First-principles data

When a V$_{Ba}$ center in BaZn(CO$_{3}$)F$_{2}$ [P6$_{3}$/m, hexagonal] is calculated with DFT-HSE06 (remark: further charges may be stable), the transition level above valence band (+1/-2) is 0.80 eV and the transition level below conduction band (+1/-2) is 6.35 eV. We ran DD-RSH-CAM on a Ga$_{Li}$ center in trigonal lithium metaniobate (remark: further charges may be stable) and found that its transition level above valence band (+2/+1) is 4.84 eV and its transition level below conduction band (+2/+1) is 1.36 eV.